{"compound": "monoclinic SrMn₄O₈", "space_group": "C2/m, No. 12", "method": "r²SCAN+U", "molar heat capacity at constant volume at 50 K [J/(mol K)]": 29, "molar heat capacity at constant volume at 100 K [J/(mol K)]": 78, "molar heat capacity at constant volume at 200 K [J/(mol K)]": 178, "molar heat capacity at constant volume at 298 K [J/(mol K)]": 238, "molar heat capacity at constant volume at 600 K [J/(mol K)]": 298, "molar heat capacity at constant volume at 1000 K [J/(mol K)]": 315}
{"compound": "triclinic Ag₆BiF₁₂", "space_group": "P-1, No. 2", "method": "DFT-r2SCAN", "molar heat capacity at constant volume at 50 K [J/(mol K)]": 162, "molar heat capacity at constant volume at 100 K [J/(mol K)]": 293, "molar heat capacity at constant volume at 200 K [J/(mol K)]": 403, "molar heat capacity at constant volume at 298 K [J/(mol K)]": 439, "molar heat capacity at constant volume at 600 K [J/(mol K)]": 464, "molar heat capacity at constant volume at 1000 K [J/(mol K)]": 471}